DFT results

* NaCl-type tin selenide: r2SCAN+rVV10 cell volume (Z = 4) 214.1 Å³, volume per atom 26.76 Å³
* silver lead tin sulfide Ag2PbSnS4 (space group C2/m, #12): DFT-PBEsol volume of the conventional unit cell (16 atoms) 322.7 Å³
* intermetallic Mo3In (space group P4/mmm, #123): SOGGA cell volume (Z = 1) 66.01 Å³, volume per atom 16.50 Å³
* Al2InP2As (space group I-4m2, #119): DFT (LDA) unit cell volume (12 atoms) 266.3 Å³
* calcium mercury germanide CaHgGe (space group P63/mmc, #194): DFT (LDA) unit-cell volume (Z = 2) 135.4 Å³
* LaGeI (space group R-3m): r2SCAN+rVV10 unit cell volume (hexagonal axes) 585.2 Å³, number of formula units Z 6
* intermetallic NbIr2Al (space group Fm-3m, #225): BLYP cell volume 258.9 Å³, number of atoms in the cell 16, volume per atom 16.18 Å³
* Ag2BaSiS3Se (space group P1, #1): TM conventional cell volume 185.8 Å³, number of atoms in the cell 8, volume per atom 23.22 Å³
* MgCuZn2Se4 (space group I-42m): HISS volume of the unit cell (16 atoms) 367.8 Å³, volume per atom 22.99 Å³
* thallium strontium iodide TlSrI3 (space group R3c, #161): DFT-PBE volume of the conventional unit cell (hexagonal axes) 1478 Å³, number of formula units Z 6, volume per atom 49.27 Å³
* scandium rhodium silicide Sc2Rh5Si (space group Pbam, #55): DFT-r2SCAN volume of the conventional unit cell (Z = 2) 231.8 Å³, volume per atom 14.49 Å³
* indium copper bismuth antimonide In4Cu4BiSb3 (space group P-43m, #215): MACE-MPA-0 (machine-learned potential) unit cell volume (12 atoms) 284.4 Å³, volume per atom 23.70 Å³
* intermetallic LiHg (space group Fm-3m, #225): DFT-r2SCAN conventional cell volume (Z = 4) 164.9 Å³
* calcium silver fluoride CaAgF4 (space group I4/mcm, #140): optB88-vdW volume of the conventional unit cell (24 atoms) 337.2 Å³
* ZrICl (space group P21/m, #11): r2SCAN+rVV10 unit cell volume 162.6 Å³, number of formula units Z 2
* intermetallic MoW (space group Cmmm, #65): DFT-PBE volume of the conventional unit cell 63.88 Å³, number of formula units Z 2